HSE06 predicts that Ca6N3ICl2 [P-3m1, trigonal] has a computed VBM–CBM gap of 3.3 eV.
HSE06 predicts that Fr2AgCl5 [I4mm] has a computed smallest direct gap of 1.27 eV, a computed band gap with SOC of 1.01 eV and a computed min. direct gap (incl. SOC) of 1.24 eV.